Simulation summary

r2SCAN+rVV10 with HSE06 band edges predicts that a hexagonal YSi2(10-11) contact on tetragonal BaZrN2(001), coincidence cell 2 (remark: this method failed a lab check: a barrier's change between two metals on one substrate) has an electron barrier of 1.64 eV and a hole barrier of 0.342 eV.
r2SCAN+rVV10 with HSE06 band edges gives P42/mnm IrO2(101) on R3m GeTe(11-20) (remark: this method failed a lab check: a barrier's change between two metals on one substrate) an electron barrier of 0.41 eV.
r2SCAN with HSE06 band edges predicts that a Ru2Si/AlN(000-1) Schottky contact (remark: this method failed its lab check) has an electron barrier of 2.46 eV and a hole barrier of 3.15 eV.
r2SCAN with HSE06 band edges predicts that CrP2 on AlN(10-10) (remark: this method failed its lab check) has an electron barrier of 2.30 eV and a hole barrier of 3.30 eV.
r2SCAN+rVV10 with HSE06 band edges predicts that a cubic TaN(100) contact on polar orthorhombic ZrO2(100) (remark: this method failed a lab check: a barrier's change between two metals on one substrate) has an electron barrier of 1.00 eV and a hole barrier of 4.50 eV.
r2SCAN with HSE06 band edges predicts that AuGa on diamond(111) (remark: this method failed its lab check) has an electron barrier of 4.31 eV and a hole barrier of 0.99 eV.
r2SCAN+rVV10 with HSE06 band edges gives Fm-3m CoSi2(110) on Pnma Sr2Si(100) (remark: this method failed a lab check: a barrier's change between two metals on one substrate) an electron barrier of 0.60 eV and a hole barrier of 0.19 eV.
r2SCAN+rVV10 with HSE06 band edges predicts that I41md NbP(101) on Fd-3m ZnAl2O4(110) (remark: this method failed a lab check: a barrier's change between two metals on one substrate) has an electron barrier of 2.41 eV and a hole barrier of 3.63 eV.
r2SCAN with HSE06 band edges predicts that Pd2Ge on AlAs(110) (remark: this method failed a lab check: a barrier's change between two contacts on one III–V crystal; this method failed a lab check: a barrier's change between two nitrides or other such compounds on Si or Ge) has an electron barrier of 1.01 eV and a hole barrier of 0.98 eV.
r2SCAN+rVV10 with HSE06 band edges gives a body-centered cubic W(110) contact on rhombohedral NaErS2(10-14) (remark: this method failed a lab check: a barrier's change between two metals on one substrate; 4f levels left out) an electron barrier of 0.56 eV and a hole barrier of 2.58 eV.
r2SCAN+rVV10 with HSE06 band edges gives an orthorhombic ZrPtGe(001) contact on wurtzite-stannite Cu2CdSiSe4(010) (remark: this method failed a lab check: a barrier's change between two metals on one substrate) an electron barrier of 0.57 eV and a hole barrier of 1.00 eV.
r2SCAN+rVV10 with HSE06 band edges gives Cu(001) bonded to zinc blende-structured BAs(110) an electron barrier of 1.44 eV.